Calculated properties

Q: What does PBEsol give for Ge4 Si1 [C2/m]?
A: The volume of the unit cell (20 atoms) is 443.5 Å³.

Q: What does r²SCAN+rVV10 give for As1 Cs1 S1 [C2/m]?
A: The volume of the unit cell (Z = 4) is 389.0 Å³ and the volume per atom is 32.42 Å³.